Computed values

Q: What does r²SCAN give for La3Pd4Sn4 in Immm, no. 71?
A: The tin 5s occupation number per atom is 1.4, the tin 5s band centre (filled states only, Fermi level at zero) is -7.76 eV, the tin 5p occupation number per atom is 2.6 and the tin 5p band centre (filled states only, Fermi level at zero) is -3.05 eV.

Task: estimate the r²SCAN result for Ca3Pt2As3 in Cmcm, no. 63.
Answer: platinum 5d occupation number per atom 9.2, platinum 5d band centre (filled states only, Fermi level at zero) -3.30 eV, arsenic 4s occupation number per atom 1.7, arsenic 4s band centre (filled states only, Fermi level at zero) -11.29 eV, arsenic 4p occupation number per atom 4.2 and arsenic 4p band centre (filled states only, Fermi level at zero) -3.27 eV

Q: What does r²SCAN give for Ta2Ru5SnB2 in P4/mbm, no. 127?
A: The tin 5p occupation number per atom is 2.6, the tin 5p band centre (filled states only, Fermi level at zero) is -4.43 eV, the boron 2p occupation number per atom is 2.4 and the boron 2p band centre (filled states only, Fermi level at zero) is -4.68 eV.

Q: What does r²SCAN give for Hf5Co2Au in I4/mcm, no. 140?
A: The hafnium 5d occupation number per atom is 3.1, the hafnium 5d band centre (filled states only, Fermi level at zero) is -2.17 eV, the cobalt 3d occupation number per atom is 7.9, the cobalt 3d band centre (filled states only, Fermi level at zero) is -2.11 eV, the gold 5d occupation number per atom is 9.4 and the gold 5d band centre (filled states only, Fermi level at zero) is -5.75 eV.

Task: estimate the r²SCAN result for MgNiZn4 in Pmma, no. 51.
Answer: nickel 3d occupation number per atom 9.1, nickel 3d band centre (filled states only, Fermi level at zero) -1.80 eV, zinc 3d occupation number per atom 10 and zinc 3d band centre (filled states only, Fermi level at zero) -7.62 eV

Q: What does r2SCAN+rVV10 give for Re3Te4Br in P-1, no. 2?
A: The bromine 4p occupation number per atom is 5.4 and the Br 4p-band center vs. VBM (occupied states) is -2.67 eV.

Task: estimate the r²SCAN result for LiGaF4 in Cmmm, no. 65.
Answer: gallium 4s occupation number per atom 0.4, Ga 4s-band center vs. VBM (occupied states) -5.01 eV, gallium 4p occupation number per atom 0.6, Ga 4p-band center vs. VBM (occupied states) -3.12 eV, fluorine 2p occupation number per atom 5.7 and F 2p-band center vs. VBM (occupied states) -1.64 eV

Task: estimate the r²SCAN result for Sc8C3O3N in R-3m.
Answer: scandium 3d occupation number per atom 1.6, scandium 3d band centre (filled states only, Fermi level at zero) -3.16 eV, carbon 2p occupation number per atom 3.5, carbon 2p band centre (filled states only, Fermi level at zero) -2.35 eV, oxygen 2p occupation number per atom 5.0 and oxygen 2p band centre (filled states only, Fermi level at zero) -5.81 eV

Q: What does r²SCAN give for Mg8ZnIn5 in I-4, no. 82?
A: The zinc 3d occupation number per atom is 10, the zinc 3d band centre (filled states only, Fermi level at zero) is -7.71 eV, the indium 5s occupation number per atom is 1.6, the indium 5s band centre (filled states only, Fermi level at zero) is -5.33 eV, the indium 5p occupation number per atom is 2.9 and the indium 5p band centre (filled states only, Fermi level at zero) is -2.59 eV.

Task: estimate the r²SCAN result for YSc3Cu4 in P4/mmm, no. 123.
Answer: yttrium 4d occupation number per atom 2.5, yttrium 4d band centre (filled states only, Fermi level at zero) -2.09 eV, scandium 3d occupation number per atom 1.9, scandium 3d band centre (filled states only, Fermi level at zero) -1.83 eV, copper 3d occupation number per atom 9.7 and copper 3d band centre (filled states only, Fermi level at zero) -3.30 eV

Q: What does r2SCAN+U give for KMnAmWO6 in P21?
A: The americium 5f occupation number per atom is 6.2, the Am 5f-band center vs. VBM (occupied states) is -0.65 eV, the tungsten 5d occupation number per atom is 3.0, the W 5d-band center vs. VBM (occupied states) is -5.86 eV, the oxygen 2p occupation number per atom is 4.9 and the O 2p-band center vs. VBM (occupied states) is -3.97 eV.

Q: What does r²SCAN give for La3Al5O12 garnet?
A: The lanthanum 5d occupation number per atom is 1.1, the La 5d-band center vs. VBM (occupied states) is -2.45 eV, the lanthanum 4f occupation number per atom is 0.2, the La 4f-band center vs. VBM (occupied states) is -1.47 eV, the aluminum 3p occupation number per atom is 0.7 and the Al 3p-band center vs. VBM (occupied states) is -3.23 eV.